crystal & symmetry & system & method & remark & result \\
\hline
chalcopyrite-type ZnSiP$_{2}$ & - & - & PET-MAD-S 1.6 (machine-learned potential) & - & volume 18.9 Å³/atom \\
Ti$_{2}$CoIr$_{2}$AgAl$_{2}$ & P$\bar{4}$m2, #115 & - & DFT (r2SCAN) & - & energy of formation -0.71 eV/atom \\
Tl2C2O4 & P21/c & - & DFT (r2SCAN) & - & elastic constant (C44) 10.6 GPa; elastic constant (C55) 14.2 GPa; elastic constant (C66) 5.4 GPa; elastic constant (C15) 1.9 GPa; elastic constant (C25) 8.7 GPa; elastic constant (C35) -0.5 GPa \\
Li$_{2}$ClI & I$\bar{4}$2d, #122 & +3% (001) biaxial strain & DFT (PBEsol) & - & computed band gap 4.32 eV \\
BaPdF$_{6}$ & Fm$\bar{3}$m, #225 & - & DFT (PBEsol) & doubtful & hole mass (harmonic mean over directions) 7.200 m_e \\
Sr2SnGe2 & P4/mbm & - & DFT (r2SCAN) & - & nearest neighbours (Ge–Ge) 2.50 Å; nearest neighbours (Sn–Ge) 3.08 Å; nearest neighbours (Sr–Ge) 3.24 Å \\
LaZn (110)/GaP (110) & - & - & r²SCAN+rVV10 & - & shortest distance across 2.67 Å; interface dipole -1.39 eV \\
Ba2BiBr & R-3m & - & hybrid DFT (HSE06) & - & computed band gap 1.46 eV \\
ZrCuAl & Imma & on the lattice of TiCuAl & HSE12s & - & net moment 0.37 μB/atom \\
TiTa$_{2}$B$_{6}$ & P6/mmm, #191 & - & DFT (r2SCAN) & - & states at the Fermi level per eV per atom of its element (Ti 3d) 0.66; states at the Fermi level per eV per atom of its element (Ta 5d) 0.47; states at the Fermi level per eV per atom of its element (B 2p) 0.074 \\
Ca2PdGa3 & Fmmm & - & DFT (r2SCAN) & - & states at the Fermi level 0.45 per eV per atom \\
CaIrF$_{6}$ & C2/m, #12 & - & r²SCAN+rVV10 & - & energy above hull 23 meV/atom; cohesive energy 4.52 eV/atom; density 5.42 g/cm³; formation energy with spin-orbit coupling -2.659 eV/atom; cohesive energy with spin-orbit coupling 4.46 eV/atom \\
RhBe$_{16}$Sn$_{15}$As$_{32}$ & P2, #3 & - & DFT (r2SCAN) & - & energy of formation -0.23 eV/atom \\
Ti$_{2}$CrPtN & P4/mmm, #123 & - & DFT (r2SCAN) & metallic, and in good metals electrons carry most of the heat & bulk over shear modulus 1.78; longitudinal sound speed 6.30 km/s; transverse sound speed 3.57 km/s; mean sound speed 3.97 km/s; Debye temperature 501 K; minimum lattice thermal conductivity 1.3 W/(m K) \\
K$_{2}$MgAu$_{4}$S$_{4}$ & Ibam, #72 & - & DFT (r2SCAN) & - & computed least direct gap with spin-orbit coupling 2.42 eV \\
C$_{10}$H$_{11}$BrClNO$_{3}$ & P2$_{1}$, #4 & - & r²SCAN+rVV10 & - & energy above hull 297 meV/atom; cohesive energy 4.66 eV/atom; density 1.91 g/cm³ \\
Na$_{8}$SiO$_{6}$ & P6$_{3}$cm, #185 & (21$\bar{3}$0) slab & DFT (r2SCAN) & - & surface energy 0.66 J/m2 \\
FePt$_{3}$Ga & C2/c, #15 & - & DFT (r2SCAN) & - & field gradient Vzz (Fe) -1.65 ×10²¹ V/m²; field gradient Vzz (Ga) -2.47 ×10²¹ V/m²; field gradient's asymmetry (Ga) 0.80; quadrupole coupling size (Ga) 10.2 MHz; highest NQR line (Ga) 5.63 MHz \\
SnTe & Pnma, #62 & Sn on the Te site & hybrid DFT (HSE06) & - & transition level above valence band (0/-1) 0.35 eV; transition level below conduction band (0/-1) 0.11 eV; transition level above valence band (-1/-2) 0.39 eV; transition level below conduction band (-1/-2) 0.08 eV \\
SrAs$_{2}$O$_{6}$ & P6$_{3}$/mcm, #193 & - & DFT (r2SCAN) & - & mean on site force constant (Sr) 118 N/m; mean on site force constant (As) 598 N/m; mean on site force constant (O) 277 N/m \\
MgCr$_{2}$S$_{4}$ & Fd$\bar{3}$m, #227 & - & DFT (r2SCAN) & - & field gradient Vzz (Mg) 0.00 ×10²¹ V/m²; field gradient Vzz (Cr) -1.06 ×10²¹ V/m²; field gradient's asymmetry (Cr) 0.00; quadrupole coupling size (Cr) 3.86 MHz; highest NQR line (Cr) 1.93 MHz; field gradient Vzz (S) -0.79 ×10²¹ V/m² \\
Hf$_{4}$TiAl$_{3}$ & Fmmm, #69 & +1.5% (001) biaxial strain & TM & - & density of states within about 0.2 eV of the Fermi level 1.030 states/eV per atom \\
Mg$_{2}$C$_{3}$ & Pnnm, #58 & - & DFT (r2SCAN) & - & electron Frohlich coupling 1.11; electron polaron binding 84 meV; electron polaron mass 0.74 m_e; hole Frohlich coupling 1.79; hole polaron binding 138 meV; mean longitudinal polar phonon 75 meV \\
Ta$_{4}$Mo$_{3}$Ir & Pmmm, #47 & +0.8% (001) biaxial strain & OFR2 & - & volume 16.4 Å³/atom \\